DFT results

Within r²SCAN, Pb3Bi2S6 in Cmcm, #63 is found to have a unit cell volume of 1157 Å³ and a number of formula units Z of 4.

Ba2CoWO6 in Fm-3m was studied in PBE+D3, where its unit cell volume (40 atoms) equals 530.4 Å³.

Within r2SCAN+rVV10, Rb3Bi2Br9 in P1 is found to have a unit cell volume of 543.3 Å³ and a number of atoms in the cell of 14.

Within PET-MAD-S 1.6 (machine-learned potential), PtAu4Mg4 in I4/mmm, #139 is found to have a unit cell volume (Z = 2) of 308.5 Å³.

YHfTaO6 in Pc, #7 was studied in HSE06, where its unit cell volume equals 433.1 Å³ and its number of formula units Z equals 4.

Within r²SCAN, CsKAgSb in Ama2, #40 is found to have a unit cell volume (16 atoms) of 622.0 Å³.

Co3Ag4Cu5 in P3m1, #156 was studied in EAM (force field), where its unit cell volume equals 164.9 Å³ and its number of atoms in the cell equals 12.

Within PBEsol, FeCo2Pt5 in Cmmm, #65 is found to have a unit cell volume of 218.2 Å³, a number of formula units Z of 2 and a volume per atom of 13.64 Å³.

WV3C4 in Pmm2, #25 was studied in r2SCAN+SOC, where its unit cell volume equals 76.21 Å³, its number of atoms in the cell equals 8 and its volume per atom equals 9.526 Å³.

Within GFN1-xTB (tight binding), In4Ga4As3P5 in Amm2, #38 is found to have a unit cell volume of 774.0 Å³ and a number of formula units Z of 2.

Y2Ni4InSi3 in P-4m2, #115 was studied in PBEsol, where its unit cell volume (Z = 1) equals 154.8 Å³ and its volume per atom equals 15.48 Å³.

Within r²SCAN, Sr3IrO5 in P4/mbm, #127 is found to have a unit cell volume (18 atoms) of 265.7 Å³ and a volume per atom of 14.76 Å³.

Within PBEsol, Fe4Ni3 in Immm, #71 is found to have a unit cell volume of 152.0 Å³ and a number of formula units Z of 2.

Bi3Se4Br in C2/m, #12 was studied in GFN1-xTB (tight binding), where its unit cell volume (Z = 4) equals 804.6 Å³.

TaVC in P3m1, #156 was studied in r²SCAN, where its unit cell volume (3 atoms) equals 37.08 Å³.

Within PET-OMAD-S (machine-learned potential), La2Rh2Cd in P4/mbm, #127 is found to have a unit cell volume (Z = 2) of 225.5 Å³.

HfRuSi in F-43m, #216 was studied in SevenNet-l3i5 (machine-learned potential), where its unit cell volume (Z = 4) equals 218.9 Å³ and its volume per atom equals 18.24 Å³.

HfZr2TiO8 in P-42m, #111 was studied in PET-OMAD-S (machine-learned potential), where its unit cell volume equals 128.1 Å³ and its number of atoms in the cell equals 12.

Within r²SCAN, AgAuS in P21/m is found to have a unit cell volume (6 atoms) of 137.1 Å³.

Li2AuSi in F-43m, #216 was studied in CHGNet 0.3.0 (machine-learned potential), where its unit cell volume (Z = 4) equals 228.2 Å³ and its volume per atom equals 14.26 Å³.

NaAg4Cl5 in P-1, #2 was studied in PBE, where its unit cell volume (10 atoms) equals 222.3 Å³ and its volume per atom equals 22.23 Å³.

rock salt strontium oxide in Fm-3m, #225 was studied in r2SCAN+SOC, where its unit cell volume equals 137.4 Å³ and its number of formula units Z equals 4.

Within PBEsol, Na3SbCo2O6 in C2/m, #12 is found to have a unit cell volume (24 atoms) of 261.4 Å³.

SiH4 in C2/c was studied in LDA (remark: doubtful: it relaxed to a cell whose proportions differ from the given one's by over 8%), where its unit cell volume equals 206.4 Å³ and its number of formula units Z equals 4.